Crystal	Space group	System	Method	Result
Cl3La5O10Se2	C2/m, monoclinic	-	hybrid DFT (HSE06)	theoretical direct band gap 5.35 eV; theoretical band gap with SOC 5.30 eV
CaGa4Sc3	P4/mmm, tetragonal	-	DFT (r2SCAN)	NN Sc–Ga separation 2.90 Å; NN Ca–Ga separation 3.00 Å
AlMn2Ni3	P-3m1, trigonal	-	DFT (r2SCAN)	μ_0M_s 1.54 T; spin polarization at the Fermi level -57 %
Sc3Te4	I-43d, cubic	in the unit cell of Np3Te4	hybrid DFT (HSE06)	theoretical electronic band gap 0.0 eV